Calculated properties

Compound & Symmetry & Case & Functional & Remark & Result \\
\hline
K2NaGaAs2 & Ibam & holes & r2SCAN + SOC & - & Seebeck coefficient α for a doping density of 1e+18/cm³ at 900 K 764 μV K⁻¹; Seebeck coefficient α for a doping density of 1e+19/cm³ at 900 K 574 μV K⁻¹; Seebeck coefficient α for a doping density of 1e+20/cm³ at 900 K 376 μV K⁻¹; Seebeck coefficient α for a doping density of 1e+21/cm³ at 900 K 189 μV K⁻¹ \\
monoclinic TlCuCdS2 & P2/c & - & hybrid DFT (HSE06) & - & computed smallest direct band-gap energy Eg,dir 2.58 eV; computed electronic band gap Eg with SOC included 1.91 eV; computed direct gap Eg,dir with spin-orbit coupling included 2.47 eV \\
rhombohedral InAsO3 & R3m & - & DFT (r2SCAN) & - & F_vib(50 K) 63 meV per atom; F_vib(100 K) 60 meV per atom; F_vib(200 K) 48 meV per atom; F_vib(298 K) 29 meV per atom; F_vib(600 K) -68 meV per atom; F_vib(1000 K) -252 meV per atom \\
tetragonal ordered Mg0.25Cd0.25Zn0.5S & I-4 & - & hybrid DFT (HSE06) & - & computed bandgap energy 3.22 eV \\
orthorhombic YZn2 & Imma & - & DFT (r2SCAN) & - & ratio of absorption cross-section to particle volume for a small sphere suspended in water at wavelengths of 400 to 700 nm 25 μm²/μm³; ratio of absorption cross-section to particle volume for a small sphere suspended in water at wavelengths of 700 to 1350 nm 6.1 μm²/μm³ \\
trigonal LaInTeO6 & P312 & - & DFT (r2SCAN) & signs depend on the cell's orientation & frequency-doubling coefficient d22 -0.77 pm/V \\
orthorhombic ZrAu2Zn8 & Immm & - & DFT (r2SCAN) & - & N(EF) with SOC 0.26 per eV per atom \\
orthorhombic SrTeSe2 & Cmc21 & - & r2SCAN+rVV10 & - & E(VB) − E(VB−1) 0.67 eV \\
CaLa2PdO6 & P21/c & holes & r2SCAN + SOC & - & Seebeck coefficient α for a doping density of 1e+18/cm³ at 600 K 794 μV K⁻¹; Seebeck coefficient α for a doping density of 1e+19/cm³ at 600 K 595 μV K⁻¹; Seebeck coefficient α for a doping density of 1e+20/cm³ at 600 K 397 μV K⁻¹; Seebeck coefficient α for a doping density of 1e+21/cm³ at 600 K 200 μV K⁻¹ \\
tetragonal Rb2TcClF5 & I4mm & - & DFT (r2SCAN) & - & Tc–F nearest-neighbor distance 1.94 Å; Tc–Cl nearest-neighbor distance 2.35 Å; Rb–F nearest-neighbor distance 3.11 Å \\
monoclinic Cs2GeTeS2 & C2/m & - & hybrid DFT (HSE06) & - & computed smallest direct band-gap energy Eg,dir 2.65 eV; computed electronic band gap Eg with SOC included 2.45 eV; computed direct gap Eg,dir with spin-orbit coupling included 2.54 eV \\
TlInAt2 & R-3m & - & r2SCAN + SOC & - & r2SCAN band gap with spin-orbit coupling 0.88 eV \\
orthorhombic CoPt3O6 & Cmmm & temp. 300 K & r2SCAN+U & - & phonon thermal conductivity along the a axis 27 W m-1 K-1; lattice contribution to the b-axis thermal conductivity 22 W m-1 K-1; LTC along the c-axis 39 W m-1 K-1 \\
tetragonal AgBiOSe & P4/nmm & - & DFT (r2SCAN) & - & elastic shear modulus 33.1 GPa; modulus of elasticity 87.3 GPa; Poisson's ratio 0.32; ρ 8.96 g/cc; B 79.0 GPa; universal elastic anisotropy index 0.43 \\
InAlS3 & Cmc21 & - & DFT (LDA) & - & average electron effective mass 0.27 mₑ \\
monoclinic ScInCrF6 & C2 & - & r2SCAN+U and HSE06 & signs depend on the cell's orientation & piezoelectric coefficient d34 19.4 pC/N; piezoelectric coefficient d36 21.1 pC/N \\
orthorhombic Sr4Ti4O11 & Amm2 & (0 1 1) surface plane, outermost layer half a layer of O, subsurface Sr2Ti2O2 & DFT (r2SCAN) & - & work function 3.32 eV \\
hexagonal Sc3V2Si3 & P63/mcm & - & DFT (r2SCAN) & - & enthalpy of formation -0.72 eV atom⁻¹ \\
monoclinic Y4RhNi & C2/c & (0 0 1) surface plane, 5.0 Å thin film & SOGGA & doubtful: it includes the strain energy of another functional's geometry & surface energy σ 1.11 J m⁻² \\
tetragonal La2Ir3PdAl4 & P-4m2 & - & DFT (r2SCAN) & - & ħω_p 3.83 eV; root-mean-square Fermi velocity 4.26 ×10⁵ m/s; figure of merit ρ0λ 15.1 ×10⁻¹⁶ Ω m²; lowest plasma frequency ωp 3.06 eV; maximum plasma energy ħω_p 4.17 eV; ρλ product along the best axis 12.6 ×10⁻¹⁶ Ω m² \\
cubic Ti2WNi & Fm-3m & uniaxial strain ε = +1% along [001] & DFT-PBEsol & without LO-TO splitting & maximum zone-center phonon frequency (no LO-TO splitting) 282 cm⁻¹ \\
tetragonal Sc4Pb2N & I4/mmm & - & DFT (r2SCAN) & - & μ_0M_s 0.047 T; spin polarization at the Fermi level 22 % \\
tetragonal Ca2MgAu4Al3 & P-4m2 & - & DFT (r2SCAN) & - & unscreened Drude plasma frequency ħω_p 5.16 eV; minimum unscreened plasma energy over polarizations 4.18 eV; lowest bulk plasmon energy 8.37 eV; LSPR quality factor −ε′/ε″ (λ = 633 nm) 1.1; solar absorptance of an opaque sample 25 %; daylight transmission at 10 nm thickness 32 % \\
orthorhombic BaAu2Si2 & Fmmm & - & hybrid DFT (HSE06) & - & volume per atom 21.2 Å³/atom \\